DFT results

crystal, space group, functional, remark, result, expt.
Sc2RhIn, No. 123, r2SCAN, -, Vzz at the In nucleus -7.49 ×10²¹ V/m²; quadrupole asymmetry parameter for indium 0.00; absolute value of eQV_zz/h at the indium nucleus 140 MHz; max. NQR freq. (In) 23.3 MHz, -
Sc4Pt3Ga, Im-3m, "r2SCAN, from the optical spectrum", -, intraband plasma frequency 5.07 eV, -
FeCu3, I4/mmm, PBEsol, -, formation energy 0.2 eV per atom, -
Mo4Ni2C, No. 227, r2SCAN, -, "single-axis rms displacement u_rms (Mo, 0 K) 0.033 Å; single-axis rms displacement u_rms (Ni, 0 K) 0.039 Å; single-axis rms displacement u_rms (C, 0 K) 0.052 Å", -
NbV6Mo2, C2/m, LDA, -, DOS within ~0.2 eV of EF 1.294 states/eV per atom, -
Pbam Ti9Se2(010) on Pnma Zr3N4(100), -, r2SCAN+rVV10, this method failed a lab check: work of separation, work of interfacial separation 2.32 J/m^2, -
MnRhGe, No. 194, r2SCAN, -, perceptual lightness L* 75; color coordinate a* 1; b* (CIELAB color) 4; CIELAB chroma C* 4, -
K3SbSeS3, No. 161, r2SCAN+rVV10, -, me* in the ab plane 1.1 mₑ; c-axis electron effective mass 1.1 mₑ, -
BaSr3Mg4, No. 123, r2SCAN, -, formation energy 0.0 eV per atom, -
Na(N2H4)2(BH4), No. 9, r2SCAN, -, calculated volume deformation potential of the minimum direct band gap -0.25 eV; bulk modulus B 13.1 GPa, -
PuRuB4, No. 55, r2SCAN, -, cell volume per atom 10 Å^3/atom, -
Ca2Zn3Al4Sn, P-4m2, r2SCAN, -, spectral reflectance R(λ) at 450 nm 65 %; spectral reflectance R(λ) at 550 nm 58 %; spectral reflectance R(λ) at 633 nm 59 %; spectral reflectance R(λ) at 650 nm 58 %, -
Cu9O2(SeO3)4Cl6, No. 12, r2SCAN, -, nearest-neighbour bond length d(Se–O) 1.71 Å; nearest-neighbour bond length d(Cu–O) 1.89 Å; nearest-neighbour bond length d(Cu–Cl) 2.22 Å, -
Ce3BiTe2, No. 164, r2SCAN+rVV10, -, cell volume per atom 34 Å^3/atom, -
VNi2Ga/Si(111) interface, -, r2SCAN, -, interfacial energy -0.73 J/m^2, -
hexagonal delafossite CuScO2, -, HSE06, -, calculated Eg 3.7 eV, CuScO2 (phase not stated): optical gap 3.3 eV